First-principles data

r2SCAN+rVV10 predicts that NaAgHgBr4 (space group Imma) has an E_hull of 31 meV atom⁻¹, an atomization energy per atom of 2.41 eV/atom, a density ρ of 5.34 g/cm^3 and a formation energy E_f calculated with spin–orbit coupling (SOC) of -0.836 eV/atom.

r2SCAN meta-GGA predicts that La2Au3Zn4In (space group P-4m2) has a modulus of rigidity of 20.1 GPa, a Young's modulus of elasticity of 56.2 GPa, a Poisson's ratio ν of 0.39, a density ρ of 9.80 g/cm^3, an inverse volume compressibility of 88.8 GPa and an elastic anisotropy index Aᵁ of 0.96.

r2SCAN meta-GGA predicts that MgRhBi2 (space group P-3m1) has a Vzz at the Mg nucleus of -2.37 ×10²¹ V/m², an EFG asymmetry (Mg) of 0.00, a magnitude of e²qQ/h at the Mg site of 11.4 MHz, a position of the highest-frequency peak in the magnesium NQR spectrum of 3.42 MHz, a Vzz at the Rh nucleus of 1.40 ×10²¹ V/m² and an EFG asymmetry (Rh) of 0.00.

r2SCAN+rVV10 gives Ca3InSb3 (space group Pnma) an E_hull of 0.0 meV atom⁻¹, an atomization energy per atom of 3.53 eV/atom, a density ρ of 4.67 g/cm^3 and a formation energy E_f calculated with spin–orbit coupling (SOC) of -1.004 eV/atom.

r2SCAN meta-GGA predicts that RbK2CoH6 (space group Fm-3m) has a position of the highest-frequency peak in the hydrogen NQR spectrum of 0.062 MHz.

HSE06 hybrid DFT predicts that SrAlPuO6 (space group P-31c) has a calculated band-gap energy of 2.91 eV.

r2SCAN meta-GGA predicts that LiRhIn2 (space group Fm-3m) has a reflectance trough wavelength of 520 nm and a R at the reflectance dip of 40 %.

r2SCAN meta-GGA gives CaLa2GeN (space group P4/mmm) a real part of the dielectric function at 633 nm of 8.5 and an absorptive part ε2 of the complex permittivity for 633 nm light of 11.

HSE06 with spin–orbit coupling predicts that the interface of In0.1875Al0.25Ga0.5625As with GaP0.4375As0.5625 on GaAs(001) has an electron barrier from In0.1875Al0.25Ga0.5625As into GaP0.4375As0.5625 of 0.181 eV, a hole barrier from In0.1875Al0.25Ga0.5625As into GaP0.4375As0.5625 of 0.0616 eV, a calculated band gap Eg of In0.1875Al0.25Ga0.5625As of 1.43 eV and a calculated band gap Eg of GaP0.4375As0.5625 of 1.67 eV.

r2SCAN meta-GGA predicts that La2OS2 (space group P21/c) (at 600 K) has a phonon frequency below which 50% of the heat is carried of 43 cm⁻¹ and a phonon frequency below which 90% of the heat is carried of 124 cm⁻¹.

r2SCAN with HSE06 band edges predicts that the H interstitial in triclinic La2W2O9 has a number of unpaired electrons per defect of charge +1 of 0.00, a number of unpaired electrons per defect of charge 0 of 1 and a number of unpaired electrons per defect of charge -1 of 0.00.

r2SCAN+rVV10 with HSE06 band edges predicts that a Fm-3m Rh(100)/Fm-3m CaO(100) stack (remark: this method failed a lab check: a barrier's change between two metals on one substrate) has an n-type SBH of 2.52 eV and a p-type SBH of 2.79 eV.

MS-PBEl predicts that KNaAg2Se2 (space group P-3m1) has a calculated smallest valence-to-conduction band gap at the same k-point of 0.147 eV.

r2SCAN+rVV10 gives Pm-3m LaPd3(111) on P63mc AlN(10-10) a minimum atom–atom distance between film and substrate of 2.17 Å and a dipole-induced potential shift at the interface of -0.854 eV.

r2SCAN+rVV10 predicts that C10H12Br2CuN4O2 (space group P-1) has a magnetization M of 0.00 μB/atom.

HSE06 with spin–orbit coupling predicts that n-type conduction in α-triphosphorus pentanitride (space group C2/c) has a Seebeck coefficient at 300 K and a carrier concentration of 1e+18 cm⁻³ of -610 μV K⁻¹, a Seebeck coefficient at 300 K and a carrier concentration of 1e+19 cm⁻³ of -412 μV K⁻¹ and a Seebeck coefficient at 300 K and a carrier concentration of 1e+20 cm⁻³ of -221 μV K⁻¹.